DFT results

Within PBEsol, 3R-ScCuO₂ is found to have a frequency of the lowest Γ-point optical mode (negative values denote imaginary frequencies) of 133.8 cm⁻¹, a lattice thermal conductivity (κxx + κyy + κzz)/3 at 300 K of 14.16 W/m·K, a lattice thermal conductivity perpendicular to the c axis at 300 K of 13.69 W/m·K, a c-axis lattice thermal conductivity at 300 K of 15.10 W/m·K and a mean phonon thermal conductivity κph at 300 K, excluding phonon-isotope scattering of 14.32 W/m·K.
Within PBE+D4, the (101̄0) facet of wurtzite carborundum (hydrogen-terminated film, 10.7 Å thick) is found to have an E_vac − E_VBM of 4.97 eV.